Calculated properties

Compound  Space group  Case  Method  Remark  Result
amorphous In0.67Ga0.17Al0.16O1.5  -  -  r²SCAN+rVV10  a learned potential made the glass  density 6.16 g/cm³
Ca2(CN2)F2  P-3m1  electrons  r²SCAN + spin-orbit coupling  -  highest power factor over relaxation time (300 K) 3.8 ×10¹⁰ W/(m K² s); highest power factor over relaxation time (600 K) 11 ×10¹⁰ W/(m K² s); highest power factor over relaxation time (900 K) 18 ×10¹⁰ W/(m K² s)
La8CoNiIr2  Cmmm  -  DFT (r2SCAN)  -  resistivity times mean free path along worst axis 34.8 ×10⁻¹⁶ Ω m²
Sc3LiI8  No. 166  -  r²SCAN+rVV10  -  states at Fermi level with spin-orbit coupling 0.26 per eV per atom
AuNb2C  No. 166  biaxial ε∥ = +1%, (10-10) plane  MACE-MPA-0 (machine-learned potential)  -  lowest optical phonon at the zone centre (negative if imaginary) 64.75 cm⁻¹
NiEuSrO2Br2  No. 107  -  r²SCAN+U  -  bulk modulus 39 GPa
AuPtLa2  No. 26  -  DFT (r2SCAN)  -  absorption of a small sphere in water (400 to 700 nm) 21 μm²/μm³; absorption of a small sphere in water (700 to 1350 nm) 6.3 μm²/μm³
Ag2CuSbTe4  No. 65  -  DFT (r2SCAN)  -  density 7.541 g/cm³; mean distance to the nearest neighbour 2.858 Å; lattice constant a 8.284 Å; lattice constant b 11.67 Å; lattice constant c 4.152 Å; mean distance from Ag to its 6 nearest neighbours 2.931 Å
RhNiCr2  No. 123  -  DFT (r2SCAN)  -  colour CIELAB (L*) 82; colour CIELAB (a*) -5; colour CIELAB (b*) -3; colour CIELAB (C*) 6
Ag2CaO4  No. 88  native silver interstitial  hybrid DFT (HSE06)  further charges may be stable  transition level above valence band (+3/+2) 0.14 eV; transition level below conduction band (+3/+2) 2.34 eV; transition level above valence band (+2/+1) 1.13 eV; transition level below conduction band (+2/+1) 1.35 eV
MnCu4ZnInGa  P4/mmm  -  DFT (LDA)  -  magnetic moment 0.4 μB/atom
Sr2TbInS5  Cmc21  -  DFT (r2SCAN)  -  hole mass (along c) 1.1 m_e; hole mass (along a) 1.3 m_e; hole mass (along b) 4.5 m_e